compound & space group & theory & result \\
\hline
Si-I & - & MACE-MPA-0 (machine-learned potential) & volume of the conventional unit cell (8 atoms) 163.4 Å³ \\
Cd2HgS2Se & Imm2, no. 44 & SCAN+rVV10 & cell volume 314.6 Å³; number of atoms in the cell 12 \\
BiAl2S4 & P4/nnc, no. 126 & r2SCAN+rVV10 & unit cell volume (Z = 4) 670.9 Å³; volume per atom 23.96 Å³ \\
FePtPdNi & Pmmm, no. 47 & PBEsol & unit cell volume 52.47 Å³; number of formula units Z 1 \\